DFT results

At the MACE-MPA-0 (machine-learned potential) level, MoNbW5 in Cm, No. 8 ((001)-plane biaxial strain: +3%) shows an energy relative to the unstrained cell of 41.31 meV/atom and a mean in-plane stress, positive in tension of 13.10 GPa.

According to PET-OMat-S (machine-learned potential), MgO3Zn2 in I-4m2, No. 119 ((110)-plane biaxial strain: -1%) has an energy relative to the unstrained cell of 0.810 meV/atom and a mean in-plane stress, positive in tension of -1.100 GPa.